Simulation summary

With PBEsol+DMFT, we obtain for CoLaSb (I4₁md) (keeping the LaCoAs lattice) an electronic heat capacity coefficient γ of 10.959 mJ/(mol K²). Calculations on Al₂AuTi₂ (P4/mbm) with r2SCAN meta-GGA yield an energy above hull of 75 meV/atom, a cohesive energy of 4.44 eV/atom, a states at Fermi level of 0.34 per eV per atom, an unenhanced Sommerfeld coefficient of 3.95 mJ/(mol K²), a density of 6.93 g/cm³ and a formation energy with spin-orbit coupling of -0.462 eV/atom. Calculations on Cu₈Ti (I4/mmm) with PBEsol+DMFT yield an electronic heat capacity coefficient γ of 19.656 mJ/(mol K²). With r2SCAN meta-GGA, we obtain for trisilver phosphate (Ag3PO4) (R3c) a vibrational entropy (50 K) of 48.0 J/(mol K), a vibrational entropy (100 K) of 104.0 J/(mol K), a vibrational entropy (200 K) of 183.2 J/(mol K), a vibrational entropy (298 K) of 240.8 J/(mol K), a vibrational entropy (600 K) of 359.2 J/(mol K) and a vibrational entropy (1000 K) of 455.2 J/(mol K). In the lab, Ag3PO4 (cubic, P-43n) shows a standard entropy of 258 J/(mol K) (298 K). Calculations on Ir₄VLa₂Si₃ (P4̄m2) with r2SCAN meta-GGA yield an energy above hull of 12 meV/atom, a cohesive energy of 6.53 eV/atom, a states at Fermi level of 0.44 per eV per atom, an unenhanced Sommerfeld coefficient of 10.3 mJ/(mol K²), a density of 11.06 g/cm³ and a formation energy with spin-orbit coupling of -1.016 eV/atom. Calculations on Pd2Ga2Ge (P-3m1) with PBEsol+DMFT yield an electronic heat capacity coefficient γ of 2.995 mJ/(mol K²). Calculations on ZnMn4O8 (R-3m) with r2SCAN+U yield a vibrational entropy (50 K) of 13 J/(mol K), a vibrational entropy (100 K) of 46 J/(mol K), a vibrational entropy (200 K) of 133 J/(mol K), a vibrational entropy (298 K) of 217 J/(mol K), a vibrational entropy (600 K) of 408 J/(mol K) and a vibrational entropy (1000 K) of 566 J/(mol K). With r2SCAN meta-GGA, we obtain for Ca2Al3Ge (Pmm2) an energy above hull of 73 meV/atom, a cohesive energy of 3.53 eV/atom, a states at Fermi level of 0.38 per eV per atom, an unenhanced Sommerfeld coefficient of 5.40 mJ/(mol K²) and a density of 2.69 g/cm³.